Formula; Space group; Method; Result
strontium calcium bismuth nitride (SrCa2BiN3); Imm2, orthorhombic; r²SCAN; "largest atomic magnetic moment 0.27 Bohr magnetons; μ_0M_s 0.00 T; modulus of the electron spin polarization P(EF) 0.00 %; energy of the lowest non-ferromagnetic order relative to the ferromagnetic state -44 meV per magnetic atom"
ScInSn intermetallic; P21/c, monoclinic; r²SCAN; "ε2^inter(3 eV) 16; ε2^inter(5 eV) 7.6"
Hf2Pt2AlBi intermetallic; I-42d, tetragonal; r²SCAN; "absolute value of eQV_zz/h at the aluminum nucleus 0.767 MHz; max. NQR freq. (Al) 0.230 MHz; main component Vzz of the EFG tensor at Bi 2.52 ×10²¹ V/m²; EFG asymmetry (Bi) 0.00; absolute value of eQV_zz/h at the bismuth nucleus 25.7 MHz; max. NQR freq. (Bi) 4.28 MHz"
Cr2VMoO6; R3; r2SCAN+U; μ_0M_s 0.11 T